{"formula": "RhC2O5", "sg": "Pca21", "xc": "r2SCAN+rVV10", "average volume per atom [Å³ per atom]": 12.7}
{"formula": "IBrCl5", "sg": "C2", "xc": "r2SCAN+rVV10", "hull distance [meV per atom]": 57, "cohesive energy (E_coh) [eV atom⁻¹]": 1.57, "ρ_calc [g cm⁻³]": 2.85, "ΔHf (incl. SOC) [eV atom⁻¹]": -0.211}
{"formula": "SnSiP2", "sg": "I-42d", "xc": "HSE06 hybrid DFT", "calculated electronic band gap [eV]": 0.00}
{"formula": "LaAg3Zn2", "sg": "P6/mmm", "case": "on the lattice of LaPt3Zn2", "xc": "HSEsol", "density of states within about 0.2 eV of the Fermi energy [states/eV per atom]": 0.473}
{"formula": "VCoGe2", "sg": "P4/nmm", "case": "+0.5% (001) biaxial strain", "xc": "DFT (PBEsol)", "average volume per atom [Å³ per atom]": 13.3}
{"formula": "NaLuS2", "sg": "R-3m", "case": "N on S's site", "xc": "r2SCAN with HSE06 band edges", "free-to-bound emission linewidth at 300 K (electron capture in charge state 0) [eV]": 0.46}
{"formula": "Ba2InGa2", "sg": "C2/c", "xc": "r2SCAN meta-GGA", "ρ × λ (worst axis) [×10⁻¹⁶ Ω m²]": 52.8}
{"formula": "Ti5Co4Ga", "sg": "P4/mmm", "xc": "r2SCAN meta-GGA", "reflectance at a wavelength of 450 nm [%]": 53, "reflectance at a wavelength of 550 nm [%]": 50, "reflectance at a wavelength of 633 nm [%]": 48, "reflectance at a wavelength of 650 nm [%]": 49}